First-principles data

With r²SCAN, we obtain for palladium(III) oxide (Pd2O3) in Cmmm a Pd 4d orbital occupancy per atom of 8.2, a centroid of the occupied Pd 4d PDOS (EF = 0) of -3.46 eV, an O 2p orbital occupancy per atom of 4.8 and a centroid of the occupied O 2p PDOS (EF = 0) of -4.64 eV.
Calculations on Mg2Pd6BAs in P-1 with r²SCAN yield an EFG Vzz (Mg) of -1.31 ×10²¹ V/m², an asymmetry parameter η of the Mg EFG tensor of 0.44, an absolute value of the nuclear quadrupole coupling constant of magnesium of 6.32 MHz, a highest nuclear quadrupole resonance frequency of magnesium of 1.83 MHz, an EFG Vzz (B) of 0.16 ×10²¹ V/m² and an asymmetry parameter η of the B EFG tensor of 0.83.
Calculations on holes in BeCdSn2As4 in I-4 with HSE06 + SOC yield a maximum PF/τ at 300 K of 7.2 ×10¹⁰ W/(m K² s), a maximum PF/τ at 600 K of 27 ×10¹⁰ W/(m K² s) and a maximum PF/τ at 900 K of 55 ×10¹⁰ W/(m K² s).
Calculations on KCaReH9 in Pnma with r²SCAN yield a shortest Re–H bond length of 1.67 Å, a shortest Ca–H bond length of 2.37 Å and a shortest K–H bond length of 2.58 Å.
Calculations on KPbSnBr5 in C2/c with r2SCAN+rVV10 yield a K 3p orbital occupancy per atom of 6.0, a centre of gravity of the occupied K 3p states with respect to the top of the valence band of -12.80 eV, a Pb 6s orbital occupancy per atom of 2.0, a centre of gravity of the occupied Pb 6s states with respect to the top of the valence band of -6.87 eV, a Pb 6p orbital occupancy per atom of 1.4 and a Sn 5s orbital occupancy per atom of 1.9.
With r²SCAN, we obtain for Ti2Ni-type Mg2Pd an rms vibrational amplitude of magnesium along a single axis at T = 298 K of 0.105 Å and an rms vibrational amplitude of palladium along a single axis at T = 298 K of 0.099 Å.
With r²SCAN, we obtain for Cu7In3 in P-1 a hyperbolic bandwidth of 0.00 eV and an average interband contribution to Im(ε) in the 800–2500 nm range of 51.
Calculations on hexagonal gallium(III) sulfide in P61 (+1% isotropic strain within the (0001) plane) with GW (G0W0 from PBEsol) yield a calculated band gap of 3.0 eV. As measured, unstrained Ga2S3 (Cc) has a band gap of 3.2 eV.
Calculations on C14H7NaO8 in P-1 with HSE yield a calculated minimum direct energy gap of 2.77 eV and a calculated Eg (with SOC) of 2.71 eV.
With r2SCAN + SOC, we obtain for NiPd14Ga in Amm2 a Ni orbital magnetic moment (spin quantization axis along c) of 0.066 μB and a μ_orb of Ni (spins ∥ b) of 0.071 μB.
With r²SCAN, we obtain for Sc4NiRh2Zn in R-3m a real part ε1 of the complex permittivity for 633 nm light of -2.5 and an imaginary part of the dielectric function at 633 nm of 7.6.
Calculations on Ti2VRu3 in P4/mmm with r²SCAN yield a position of the reflectivity dip of 400 nm and a R_min at the reflectivity dip of 60 %.
With r²SCAN, we obtain for Mn2C in Pnnm a free-carrier plasma energy without interband screening of 4.32 eV, a smallest principal value of unscreened ħω_p of 4.05 eV, a lowest plasmon energy of 12.35 eV, a solar-weighted absorptance of an optically thick sample of 49 %, a VLT (10 nm film) of 26 % and a hyperbolic bandwidth of 0.00 eV.
Calculations on SrPb2O2Se in P21/m with r2SCAN shifted to the HSE06 gap yield an absorption threshold for vertical transitions at α = 1 μm⁻¹ of 2.82 eV, a calculated excess of the optical onset over the energy gap of 0.22 eV, an absorption threshold for vertical transitions at α = 10 μm⁻¹ of 2.99 eV, a direct-transition absorption coefficient α(589 nm) of 0.00 per μm and an ideal solar cell efficiency for a 0.5 μm thick absorber with direct absorption only of 6.2 %.
Calculations on Sr2SiS4 in Pnma with r2SCAN+rVV10 yield a mean atomic volume of 28 Å3/atom.
Calculations on Zn2AuF5 in C2/c with r2SCAN0 yield a total magnetic moment per atom of 0.0 Bohr magnetons per atom.
With r2SCAN+rVV10, we obtain for MgGaAlTe3Se in P1 a band gap pressure coefficient of -58.4 meV/GPa, a calculated V(dE_g/dV) of 1.95 eV, a calculated direct band gap deformation potential ∂Eg,dir/∂ln V of -1.68 eV and a bulk modulus of 33.4 GPa.
Calculations on CoAlB in Pnma with r²SCAN yield a density of 5.57 g/cm^3, a decomposition energy (negative if stable) of 70 meV atom⁻¹, an atomization energy per atom of 5.13 eV per atom and a Fermi-level density of states of 0.38 per eV per atom.
With DD-r2SCANH, we obtain for SiAsS in P-1 (+1.2% [100] uniaxial strain) a calculated lowest direct band-gap energy E_dir of 2.983 eV.
Calculations on Hf3Au2 in I4/mmm with r²SCAN yield a single-crystal elastic constant C11 of 182 GPa, a single-crystal elastic constant C12 of 105 GPa, a single-crystal elastic constant C13 of 113 GPa, a single-crystal elastic constant C33 of 168 GPa, a single-crystal elastic constant C44 of 82.8 GPa and a single-crystal elastic constant C66 of 78.0 GPa.
Calculations on the point defect Mo_V in β-magnesium pyrovanadate (Wyckoff 2i, at 0.46 0.15 0.36 in direct coordinates) with r2SCAN with HSE06 band edges (remark: further charges may be stable) yield a number of unpaired electrons (q = +1) of 0.00 and a number of unpaired electrons (q = 0) of 1.
Calculations on Mo3Rh5 in Amm2 with r²SCAN yield a plasma energy ħω_p of 4.18 eV, an RMS Fermi velocity of 3.36 ×10⁵ m/s, a figure of merit ρ0λ of 10.9 ×10⁻¹⁶ Ω m², a lowest free-carrier plasma energy of 3.39 eV, a largest intraband plasma frequency of 4.54 eV and a ρλ along the most favorable axis of 9.39 ×10⁻¹⁶ Ω m².
With r2SCAN+rVV10, we obtain for Cs4BrClF2 in P2/m a hull distance of 54 meV atom⁻¹, an atomization energy per atom of 3.47 eV per atom and a density of 4.19 g/cm^3.
With revTPSS, we obtain for cobalt gallate (CoGa2O4) in Imma a mean atomic volume of 10 Å3/atom.
With MS2, we obtain for RhAlCu6 in P4/mmm (remark: doubtful: it includes the strain energy of another functional's geometry) an E_form of -0.1 eV per atom.
With GAM, we obtain for a (100)-oriented surface of ordered In0.8Ga0.2As0.8Sb0.2 in Imm2 (thickness t = 8.6 Å) a calculated lowest direct band-gap energy E_dir of 0.648 eV.
With GGA-PBEsol, we obtain for AgInSn in P63mc a lowest zone-centre optic mode frequency (negative when imaginary) of 44.12 cm-1.
Calculations on BaCuScSe3 in Cmcm with r²SCAN yield an electron effective mass m* of 0.71 m0.
With r2SCAN+rVV10, we obtain for La6BiAs3Te2 in C2/m a single-crystal elastic constant C11 of 148 GPa, a single-crystal elastic constant C12 of 21.4 GPa, a single-crystal elastic constant C13 of 26.6 GPa, a single-crystal elastic constant C22 of 112 GPa, a single-crystal elastic constant C23 of 61.9 GPa and a single-crystal elastic constant C33 of 106 GPa.
Calculations on langasite-type Sr3Al3TaSi2O14 (T = 300 K) with r²SCAN yield a cutoff frequency for 50% of the phonon heat transport in 100 nm grains of 71 cm-1 and a cutoff frequency for 90% of the phonon heat transport in 100 nm grains of 345 cm-1.
With r2SCAN+SOC, we obtain for a (100)-oriented surface of CaMgIn in P4/nmm (thickness t = 8.9 Å) a workfunction of 3.3 eV.
With r²SCAN, we obtain for LiScPb2O6 in R3 (+1.6% uniaxial strain along [11-20]) a calculated lowest direct band-gap energy E_dir of 1.546 eV.